Calculated properties

optB88-vdW predicts that Mo2ZrTe6 in P-31m, no. 162 has a D(E) averaged from about 0.2 eV below to about 0.2 eV above E_F of 0.608 states/eV per atom.

r2SCAN meta-GGA predicts that Ba2CaF8 in C2/m has a MFA critical temperature T_c of 844 K, a Curie-Weiss temperature θ_CW of 755 K and a bandwidth of the spin-wave dispersion of 2520 meV.

HSE06 hybrid DFT predicts that K2CdBr2Cl2 in C2/m has a lowest ω_opt(Γ) (< 0 if imaginary) of 46.09 cm^-1.

r2SCAN shifted to the HSE06 gap gives Bi2Rh2NbSc in Pmn2_1, no. 31 a real part of the refractive index for E ∥ a at 589 nm of 6.01, a refractive index n along [010] at λ = 589 nm of 5.90 and a refractive index along the c axis at 589 nm of 5.99.